r²SCAN predicts that SrAu$_2$ZnAl [I$\bar{4}$m2, tetragonal] has a compression modulus of 75 GPa.

r²SCAN predicts that Sr$_3$Cd$_8$Ge$_4$ [I4/mmm, tetragonal] has a compression modulus of 53 GPa.

r²SCAN predicts that Sr$_7$Ge$_3$ [P6$_3$mc, hexagonal] has a compression modulus of 23 GPa.

r²SCAN gives SrCaRuO$_4$ [I4mm, tetragonal] a compression modulus of 152 GPa.

r²SCAN gives SrMgAg$_5$ [I$\bar{4}$m2, tetragonal] a compression modulus of 66 GPa.

EAM (force field) gives PdCu$_2$Ag [P4/mmm, tetragonal] a compression modulus of 133 GPa.

r²SCAN+rVV10 gives La5PTe4 [I4/mmm] a compression modulus of 62 GPa.

r²SCAN predicts that Mn$_6$Co$_6$Ga$_3$Ge [R$\bar{3}$m, rhombohedral] has a compression modulus of 146 GPa.

PET-OMAD-S (machine-learned potential) predicts that La$_3$AlO [Pm$\bar{3}$m, cubic] has a compression modulus of 63 GPa.

PBEsol gives Rb$_2$Li$_2$ThO$_4$ [C2/m, monoclinic] a compression modulus of 53 GPa.

r²SCAN predicts that Ni$_2$Se$_3$ [P$\bar{3}$1c, trigonal] has a compression modulus of 67 GPa.

r²SCAN gives C15 HfW$_2$ a compression modulus of 231 GPa.

r²SCAN gives Rh3Zn2 [P4/mmm] a compression modulus of 210 GPa.

PBEsol predicts that Ag$_2$CdSiSSe$_3$ [Cm, monoclinic] has a compression modulus of 59 GPa.

r²SCAN predicts that Ti3Mo2Ga [P4/mmm] has a compression modulus of 157 GPa.

r²SCAN gives Rb$_3$Ba$_4$AgHf$_4$Nb$_4$O$_{24}$ [P$\bar{4}$3m, cubic] a compression modulus of 180 GPa.